Simulation summary

Calculations on AgPdInO4 [Imma, no. 74] with DFT-r2SCAN yield a unit cell volume (Z = 4) of 369.3 Å³.

With DFT-PBEsol, we obtain for Rb2KCu3P2 [R-3m, no. 166] a unit cell volume (hexagonal axes) of 584.4 Å³ and a number of atoms in the cell of 24.